Simulation summary

Crystal & Space group & System & lab value & Method & Remark & Result \\
\hline
WPuRbO$_6$ & Imma, No. 74 & - & - & r²SCAN & - & sizes of spin moments (with spin-orbit coupling, Pu) 2.52 μB \\
Sc2HfAlN & P4/mmm & - & - & r²SCAN & - & mean Bader charge (Sc) 1.43 e; mean Bader charge (Hf) 1.04 e; mean Bader charge (Al) -1.82 e; mean Bader charge (N) -2.08 e \\
K$_2$O$_2$ & Cmce, No. 64 & - & - & r²SCAN & - & quadrupole coupling size (O) 18.5 MHz; highest NQR line (O) 5.55 MHz \\
Ni3P2 & C2/m & - & - & r²SCAN & - & elastic constant (C44) 63.3 GPa; elastic constant (C55) 78.2 GPa; elastic constant (C66) 91.7 GPa; elastic constant (C15) -48.3 GPa; elastic constant (C25) -8.1 GPa; elastic constant (C35) -34.8 GPa \\
Sn$_2$Ag$_3$Ge$_3$P$_6$ & I-43m, No. 217 & (100) surface plane, half a layer of Ge termination above 2 Sn, from the bulk band edges & - & HSE & - & surface electron affinity 4.10 eV \\
CrIn$_{36}$Mg$_3$N$_{40}$ & Pm, No. 6 & (100) surface plane, no spin & - & r²SCAN & - & surface energy 1.02 J/m² \\
CaSr$_2$O$_3$ & P-3m1, No. 164 & - & - & r²SCAN & - & band gap's slope at 300 K (by vibrations at a fixed lattice) -0.36 meV/K; band gap's zero point shift (by vibrations at a fixed lattice) -366 meV; band gap's shift at 300 K (by vibrations at a fixed lattice) -406 meV \\
Sn$_3$PbTe$_4$ & Cmmm, No. 65 & (201) surface plane, Sn3PbTe4 termination above Sn3PbTe4 & - & r2SCAN+rVV10 & - & surface energy 0.33 J/m² \\
CoAsS & P2$_1$3, No. 198 & - & - & r²SCAN & - & strongest Raman line 261 cm-1; strongest Raman line percent of area 31; strongest Raman line efficiency 5300 ×10⁻⁹ per cm per sr; total Raman efficiency 17000 ×10⁻⁹ per cm per sr; mean electronic permittivity 18.80 \\
SnYRbS$_3$ & Pnma, No. 62 & - & - & r2SCAN+rVV10 & - & energy above hull 40 meV/atom; cohesive energy 4.57 eV/atom; density 3.63 g/cm³; formation energy with spin-orbit coupling -1.586 eV/atom \\
Ca4Ga2Sn5 & P2/m & - & - & r²SCAN & - & absorption of a small sphere in water (400 to 700 nm) 17 μm²/μm³; absorption of a small sphere in water (700 to 1350 nm) 3.2 μm²/μm³ \\
Ga$_2$Nb$_2$Ta & P4/mbm, No. 127 & - & - & r²SCAN & - & field gradient Vzz (Ta) 1.46 ×10²¹ V/m²; field gradient's asymmetry (Ta) 0.00; quadrupole coupling size (Ta) 112 MHz; highest NQR line (Ta) 24.0 MHz; field gradient Vzz (Nb) 2.13 ×10²¹ V/m²; field gradient's asymmetry (Nb) 0.51 \\
MoRbCsSeS$_2$ & C2/m, No. 12 & - & - & HSE & - & theoretical band gap 1.28 eV \\
RhCaN & P4$_2$/mmc, No. 131 & - & - & GGA-PBEsol & - & lowest optical phonon at the zone centre (negative if imaginary) 96.24 cm⁻¹; refractive index at 193 nm 1.533; extinction coefficient at 193 nm 1.257 \\
Pd$_2$Fe & P-3m1, No. 164 & - & - & r²SCAN & - & permittivity at 633 nm (ε1) -6.2; permittivity at 633 nm (ε2) 21 \\
NbSiSb & P4/nmm & holes & - & r2SCAN with spin–orbit coupling & The undoped crystal's own electrons and holes change the coefficient by 10 μV/K or more up to 10²¹ per cm³ at 300 K, up to 10²¹ at 600 K and up to 10²¹ at 900 K, and the second set's often at heavier doping and lower temperature too. Those values, of which some even have their sign reversed, hang on the overlap, and on giving electrons and holes the same relaxation time. HSE06 gives these bands no gap & Seebeck coefficient at 900 K (doping 1e+18 per cm³) -8 μV/K; Seebeck coefficient at 900 K (doping 1e+19 per cm³) -8 μV/K; Seebeck coefficient at 900 K (doping 1e+20 per cm³) -7 μV/K; Seebeck coefficient at 900 K (doping 1e+21 per cm³) 4 μV/K \\
LiCs$_2$Cl$_3$ & C2/c, No. 15 & - & - & r2SCAN+rVV10 shifted to the HSE06 gap & - & onset of direct absorption at 1 per μm 6.57 eV; theoretical onset above band gap 0.11 eV; onset of direct absorption at 10 per μm 7.28 eV; direct absorption at 589 nm 0.00 per μm; efficiency of an ideal solar cell 0.5 μm thick by direct absorption 0.0 % \\
beta-BeO & - & +1% uniaxial strain along [110] & unstrained BeO (bromellite, P63mc): highest zone-centre phonon = 1097 cm⁻¹ (Raman) & r²SCAN & without LO-TO splitting & top optical phonon 994 cm⁻¹ \\
Zr$_2$HfCa$_3$N$_6$ & C2/m, No. 12 & at 600 K & - & r²SCAN & - & lattice thermal conductivity (a) 3.6 W/(m K); lattice thermal conductivity (b) 5.1 W/(m K); lattice thermal conductivity (c) 3.5 W/(m K) \\
Hf$_3$N$_4$ & P2/c, No. 13 & - & - & r²SCAN & - & net moment 0.00 μB per atom \\
SrCuAs & P63/mmc & Cu vacancy, in the growth that favours it most & - & r2SCAN with HSE06 band edges & - & formation energy with Fermi level in mid gap -0.30 eV \\
beta-OsP4 & P-1 & at 300 K & - & r²SCAN & - & lattice thermal conductivity 27 W/(m K); isotopically pure lattice thermal conductivity 27 W/(m K); lattice thermal conductivity in 100 nm grains 9.9 W/(m K); lattice thermal diffusivity 13 mm²/s; isochoric heat capacity 2.13 MJ/(m³ K); heat capacity weighted anharmonic linewidth percent of frequency 0.35 \\
ScAgSn & P63mc & - & - & r²SCAN & - & nearest neighbours (Ag–Sn) 2.74 Å; nearest neighbours (Sc–Ag) 2.93 Å \\
Zn$_3$Hg$_2$Cd$_2$Te$_7$ & R3m, No. 160 & - & - & GGA-PBEsol & - & lowest optical phonon at the zone centre (negative if imaginary) 15.25 cm⁻¹ \\